DFT results

With r2SCAN+rVV10, we obtain for C13H18N2O5 in P21 a conduction-band effective mass along b of 6.3 m0 and a m_e* at 4° from c of 9.7 m0. With r2SCAN+U, we obtain for the calcium chromium titanium oxide Ca₃Cr₂Ti₃O₁₂ in Ia3̄d a K/μ of 1.92, a compressional wave velocity of 7.64 km/s, a transverse wave speed c_T of 4.24 km/s, an average sound speed v_avg of 4.72 km/s, a Debye temperature θ_D of 613 K and an amorphous limit of the lattice thermal conductivity of 1.7 W/(m K). Calculations on Nb₂Pd intermetallic in P4/nmm with r2SCAN+D3(BJ)-ATM+SOC yield an average volume per atom of 16.8 Å³ per atom. Calculations on scheelite-type calcium molybdate in I4₁/a with r2SCAN yield an electron density-of-states effective mass of 3.0 m0, an effective density of states in the conduction band at 300 K of 1.3e+20 cm⁻³, a ΔE to next CB of 0.22 eV, a hole effective mass m_h* of 3.1 m0, a hole density-of-states effective mass of 6.1 m0 and an effective DOS N_v (T = 300 K) of 3.7e+20 cm⁻³.